crystal & symmetry & functional & remark & result \\
\hline
tetragonal SrAg2In6 & P4/mmm & DFT-r2SCAN & - & 400–700 nm absorption cross section per volume of a sphere in water in the small-particle limit 7.7 μm²/μm³; 700–1350 nm absorption cross section per volume of a sphere in water in the small-particle limit 1.8 μm²/μm³ \\
tetragonal Sc2Rh5GaB2 & P4/mbm & DFT-r2SCAN & metallic, and in good metals electrons carry most of the heat & B/G 2.07; speed of longitudinal sound waves 6.29 km/s; speed of sound (transverse waves) 3.41 km/s; Debye-averaged speed of sound 3.80 km/s; Debye temperature 480 K; minimum lattice contribution to the thermal conductivity 1.3 W/mK \\
trigonal SiGe & P3m1 & GFN1-xTB (tight binding) & - & lowest optical phonon frequency at Γ (imaginary shown as negative) 48.60 cm-1 \\
cubic ScMg2Zn & F-43m & DFT-r2SCAN & - & enthalpy of formation -0.15 eV per atom \\